Calculated properties

- ordered Sn0.5Ge0.5 (F-43m): DFT (PBEsol) heat capacity Cp at 300 K 23.82 J/(mol K), entropy at 298.15 K 38.56 J/(mol K)